formula & symmetry & system & functional & remark & result & experiment \\
\hline
BiNiF5 & C2/c & - & r2SCAN+U and HSE06 & - & high-frequency relative permittivity 2.61; ionic dielectric constant 8.91; refr. index 1.61; Δn 0.044; below-gap reflectance 0.055; electronic polarizability volume 8.87 Å³ per formula unit & - \\
pseudowollastonite-type strontium metasilicate & - & neutral O vacancy (V_O), site 8f at 0.11 0.31 0.75, O-rich & r2SCAN & - & formation energy without structural relaxation 6.60 eV; Δμ_tot 0.0 μ_B & - \\
erbium selenite & P-1 & - & r2SCAN shifted to the HSE06 gap & - & refractive index in the long-wavelength limit 1.84; high-frequency relative permittivity 3.40; real refractive index (589 nm) 1.87; birefringence in the long-wavelength limit 0.129; birefringence at 589 nm 0.139; Abbe coefficient 40 & - \\
InGa2 & Imma & - & r2SCAN & - & magnitude of the Ga quadrupole coupling constant 18.5 MHz; highest NQR transition frequency for Ga 10.1 MHz & - \\
(111)-oriented rock salt vanadium nitride surface & - & outermost layer half a plane of V, subsurface N & r2SCAN & - & surface energy σ 2.33 J m⁻² & - \\
(10-14)-oriented Au3 F12 La1 surface & R-3c & outermost layer F (out of AuF2), subsurface F, AuF (out of AuF2) and F, from the bulk band edges & r2SCAN & - & E_vac − E_CBM 5.74 eV & - \\
MgIrZn2 & I4/mmm & - & r2SCAN & - & 11 component of the elastic stiffness tensor in Voigt notation 165 GPa; 12 component of the elastic stiffness tensor in Voigt notation 117 GPa; 13 component of the elastic stiffness tensor in Voigt notation 123 GPa; 33 component of the elastic stiffness tensor in Voigt notation 184 GPa; 44 component of the elastic stiffness tensor in Voigt notation 87.4 GPa; 66 component of the elastic stiffness tensor in Voigt notation 91.8 GPa & - \\
CuGaTe2 & R3m & - & r2SCAN + spin-orbit coupling & The undoped crystal's own electrons and holes change the coefficient by 10 μV/K or more up to 10²⁰ per cm³ at 300 K, up to 10²¹ at 600 K and up to 10²¹ at 900 K, and the second set's often at heavier doping and lower temperature too. Those values, of which some even have their sign reversed, hang on the overlap, and on giving electrons and holes the same relaxation time. r2SCAN can close a real gap. HSE06 gives these bands no gap & undoped thermopower S at room temperature with relaxation time inversely proportional to the DOS -32 uV/K; undoped thermopower S at 600 K with relaxation time inversely proportional to the DOS -38 uV/K; undoped thermopower S at 900 K with relaxation time inversely proportional to the DOS -41 uV/K & - \\
Fe3 O24 P6 Sb2 Ti1 & P1 & - & r2SCAN+U & - & 45 component of the elastic stiffness tensor in Voigt notation -0.1 GPa; 46 component of the elastic stiffness tensor in Voigt notation 1.0 GPa; 56 component of the elastic stiffness tensor in Voigt notation -1.9 GPa & - \\
Fr4PtO4 & I4/m & - & HSE06 & - & computed energy gap for one spin direction 3.24 eV & - \\
Li3 Mn2 Pa1 Se6 & C2/m & - & r2SCAN shifted to the HSE06 gap & - & computed energy difference ΔE (absorption onset minus band gap) 0.26 eV; E_onset (direct absorption, α = 10/μm) 2.62 eV; 589 nm absorption coefficient due to k-conserving transitions 0.00 per μm; limiting efficiency of a 0.5-micrometre-thick solar cell based on the direct absorption spectrum 13.2 % & - \\
RuSe2 & Pa-3 & - & r2SCAN+D3(BJ) & - & a-axis lattice constant 5.943 Å; theoretical density 8.195 g cm⁻³; mean nearest-neighbor separation 2.469 Å; minimum distance from Ru to any other atom 2.474 Å & a = 5.92 Å (C2 (pyrite type)), density 8.25 g/cm³ (pyrite) \\